Simulation summary

ZrMgO$_3$ [#161], at 600 K / r²SCAN / lattice thermal conductivity (a) 5.0 W/(m K) / lattice thermal conductivity (b) 5.0 W/(m K) / lattice thermal conductivity (c) 5.2 W/(m K)
ZnInON [Pca21], at 600 K / r²SCAN / lattice thermal conductivity 11 W/(m K) / isotopically pure lattice thermal conductivity 11 W/(m K) / lattice thermal conductivity in 100 nm grains 6.7 W/(m K) / lattice thermal diffusivity 3.8 mm²/s / isochoric heat capacity 2.84 MJ/(m³ K) / heat capacity weighted anharmonic linewidth percent of frequency 2.0
half-Heusler YNiBi [F-43m], at 600 K / r²SCAN / lattice thermal conductivity 3.5 W/(m K) / isotopically pure lattice thermal conductivity 3.5 W/(m K) / lattice thermal conductivity in 100 nm grains 2.7 W/(m K) / lattice thermal diffusivity 1.9 mm²/s / isochoric heat capacity 1.84 MJ/(m³ K) / heat capacity weighted anharmonic linewidth percent of frequency 1.8
NbYO$_4$ [#141], at 300 K / r²SCAN / lattice thermal conductivity (a) 3.2 W/(m K) / lattice thermal conductivity (b) 3.2 W/(m K) / lattice thermal conductivity (c) 3.6 W/(m K)
InSe$_3$ [#1], at 600 K / r2SCAN+rVV10 / lattice thermal conductivity 0.72 W/(m K) / isotopically pure lattice thermal conductivity 0.73 W/(m K) / lattice thermal conductivity in 100 nm grains 0.62 W/(m K) / lattice thermal diffusivity 0.51 mm²/s / isochoric heat capacity 1.43 MJ/(m³ K) / heat capacity weighted anharmonic linewidth percent of frequency 4.6
AgSbS [Pnma], at 300 K / r2SCAN+rVV10 / lattice thermal conductivity (a) 0.38 W/(m K) / lattice thermal conductivity (b) 0.90 W/(m K) / lattice thermal conductivity (c) 0.39 W/(m K)
Al7C3N3 [P63mc], at 600 K / r²SCAN / lattice thermal conductivity (a) 20 W/(m K) / lattice thermal conductivity (b) 20 W/(m K) / lattice thermal conductivity (c) 12 W/(m K)
PtSrSbO$_6$ [#149], at 300 K / r²SCAN (remark: metallic, and in good metals electrons carry most of the heat; the lattice part leaves out scattering by electrons, so may be too high) / lattice thermal conductivity (a) 6.7 W/(m K) / lattice thermal conductivity (b) 6.7 W/(m K) / lattice thermal conductivity (c) 3.1 W/(m K)
CuRb$_2$Br$_2$Cl$_2$ [#64], at 300 K / r2SCAN+rVV10 / lattice thermal conductivity (a) 0.52 W/(m K) / lattice thermal conductivity (b) 0.96 W/(m K) / lattice thermal conductivity (c) 0.99 W/(m K)
Al$_4$P$_6$S$_{18}$ [#5], at 300 K / r2SCAN+rVV10 / lattice thermal conductivity (a) 7.9 W/(m K) / lattice thermal conductivity (b) 7.9 W/(m K) / lattice thermal conductivity (c) 2.5 W/(m K)
MnInCrS4 [Imma], at 600 K / r²SCAN / lattice thermal conductivity 4.1 W/(m K) / isotopically pure lattice thermal conductivity 4.1 W/(m K) / lattice thermal conductivity in 100 nm grains 2.4 W/(m K) / lattice thermal diffusivity 2.0 mm²/s / isochoric heat capacity 1.99 MJ/(m³ K) / heat capacity weighted anharmonic linewidth percent of frequency 2.7
CrScLa$_2$S$_6$ [#14], at 600 K / r²SCAN / lattice thermal conductivity (a) 1.3 W/(m K) / lattice thermal conductivity (b) 1.6 W/(m K) / lattice thermal conductivity (c) 1.6 W/(m K)
MgZnTe2 [Pmn21], at 300 K / r2SCAN+rVV10 / lattice thermal conductivity (a) 10 W/(m K) / lattice thermal conductivity (b) 8.8 W/(m K) / lattice thermal conductivity (c) 9.2 W/(m K)
ordered CaHf$_{0.5}$Ti$_{0.5}$O$_3$ [#14], at 300 K / r²SCAN / lattice thermal conductivity (a) 4.2 W/(m K) / lattice thermal conductivity (b) 3.9 W/(m K) / lattice thermal conductivity (c) 4.0 W/(m K)
ordered In$_{0.25}$Ga$_{0.75}$N [#156], at 600 K / r²SCAN / lattice thermal conductivity (a) 43 W/(m K) / lattice thermal conductivity (b) 43 W/(m K) / lattice thermal conductivity (c) 24 W/(m K)
hexagonal tungsten bronze FeF$_3$, at 300 K / r2SCAN+U / lattice thermal conductivity (a) 3.4 W/(m K) / lattice thermal conductivity (b) 2.8 W/(m K) / lattice thermal conductivity (c) 4.3 W/(m K)
Bi$_2$Ba$_2$O$_7$ [#74], at 600 K / r²SCAN / lattice thermal conductivity 1.6 W/(m K) / isotopically pure lattice thermal conductivity 1.6 W/(m K) / lattice thermal conductivity in 100 nm grains 1.4 W/(m K) / lattice thermal diffusivity 0.67 mm²/s / isochoric heat capacity 2.40 MJ/(m³ K) / heat capacity weighted anharmonic linewidth percent of frequency 7.1
Lu$_2$CaO$_4$ [#63], at 600 K / r²SCAN / lattice thermal conductivity (a) 4.7 W/(m K) / lattice thermal conductivity (b) 2.7 W/(m K) / lattice thermal conductivity (c) 2.6 W/(m K)
Mg$_2$PSe [#160], at 300 K / r²SCAN / lattice thermal conductivity 2.4 W/(m K) / isotopically pure lattice thermal conductivity 2.5 W/(m K) / lattice thermal conductivity in 100 nm grains 2.1 W/(m K) / lattice thermal diffusivity 1.3 mm²/s / isochoric heat capacity 1.93 MJ/(m³ K) / heat capacity weighted anharmonic linewidth percent of frequency 4.0
Ru$_4$Sr$_4$O$_{11}$ [#1], at 300 K / r²SCAN / lattice thermal conductivity 1.7 W/(m K) / isotopically pure lattice thermal conductivity 1.7 W/(m K) / lattice thermal conductivity in 100 nm grains 1.6 W/(m K) / lattice thermal diffusivity 0.64 mm²/s / isochoric heat capacity 2.69 MJ/(m³ K) / heat capacity weighted anharmonic linewidth percent of frequency 5.4
ordered Cd$_{0.25}$Zn$_{0.75}$Te [#215], at 300 K / r2SCAN+rVV10 / lattice thermal conductivity 7.7 W/(m K) / isotopically pure lattice thermal conductivity 7.9 W/(m K) / lattice thermal conductivity in 100 nm grains 3.6 W/(m K) / lattice thermal diffusivity 5.7 mm²/s / isochoric heat capacity 1.35 MJ/(m³ K) / heat capacity weighted anharmonic linewidth percent of frequency 1.2
Nb$_3$SeBr$_7$ [#156], at 300 K / r2SCAN+rVV10 / lattice thermal conductivity (a) 5.4 W/(m K) / lattice thermal conductivity (b) 5.4 W/(m K) / lattice thermal conductivity (c) 1.1 W/(m K)
Bi$_3$Ca$_5$F [#140], at 300 K / r2SCAN+rVV10 / lattice thermal conductivity (a) 1.0 W/(m K) / lattice thermal conductivity (b) 1.0 W/(m K) / lattice thermal conductivity (c) 1.1 W/(m K)
Mg$_3$Se$_2$S [#71], at 300 K / r²SCAN / lattice thermal conductivity (a) 6.0 W/(m K) / lattice thermal conductivity (b) 5.9 W/(m K) / lattice thermal conductivity (c) 5.4 W/(m K)
SbAs$_2$P [#6], at 600 K / r2SCAN+rVV10 (remark: metallic, and in good metals electrons carry most of the heat; the lattice part leaves out scattering by electrons, so may be too high) / lattice thermal conductivity 2.9 W/(m K) / isotopically pure lattice thermal conductivity 2.9 W/(m K) / lattice thermal conductivity in 100 nm grains 2.4 W/(m K) / lattice thermal diffusivity 1.7 mm²/s / isochoric heat capacity 1.71 MJ/(m³ K) / heat capacity weighted anharmonic linewidth percent of frequency 2.2
Cd$_2$Sb$_2$O$_7$ [#227], at 300 K / r²SCAN / lattice thermal conductivity 6.0 W/(m K) / isotopically pure lattice thermal conductivity 6.0 W/(m K) / lattice thermal conductivity in 100 nm grains 3.8 W/(m K) / lattice thermal diffusivity 2.3 mm²/s / isochoric heat capacity 2.57 MJ/(m³ K) / heat capacity weighted anharmonic linewidth percent of frequency 1.8
Y2WO6 [P212121], at 300 K / r²SCAN / lattice thermal conductivity 3.3 W/(m K) / isotopically pure lattice thermal conductivity 3.4 W/(m K) / lattice thermal conductivity in 100 nm grains 2.3 W/(m K) / lattice thermal diffusivity 1.4 mm²/s / isochoric heat capacity 2.44 MJ/(m³ K) / heat capacity weighted anharmonic linewidth percent of frequency 2.4
HfLaSbO$_6$ [#163], at 300 K / r²SCAN / lattice thermal conductivity (a) 6.3 W/(m K) / lattice thermal conductivity (b) 6.3 W/(m K) / lattice thermal conductivity (c) 4.5 W/(m K)
MnSrLi$_3$N$_3$ [#148], at 300 K / r²SCAN / lattice thermal conductivity 4.6 W/(m K) / isotopically pure lattice thermal conductivity 4.7 W/(m K) / lattice thermal conductivity in 100 nm grains 3.0 W/(m K) / lattice thermal diffusivity 1.7 mm²/s / isochoric heat capacity 2.66 MJ/(m³ K) / heat capacity weighted anharmonic linewidth percent of frequency 2.1
WCr$_2$F$_8$ [#2], at 300 K / r2SCAN+U / lattice thermal conductivity (a) 3.6 W/(m K) / lattice thermal conductivity (b) 1.7 W/(m K) / lattice thermal conductivity (c) 2.4 W/(m K)
BaSiO$_3$ [#15], at 300 K / r²SCAN / lattice thermal conductivity 2.5 W/(m K) / isotopically pure lattice thermal conductivity 2.5 W/(m K) / lattice thermal conductivity in 100 nm grains 1.7 W/(m K) / lattice thermal diffusivity 1.5 mm²/s / isochoric heat capacity 1.72 MJ/(m³ K) / heat capacity weighted anharmonic linewidth percent of frequency 2.1
ScGeSbO6 [P42nm], at 300 K / r²SCAN / lattice thermal conductivity (a) 19 W/(m K) / lattice thermal conductivity (b) 19 W/(m K) / lattice thermal conductivity (c) 22 W/(m K)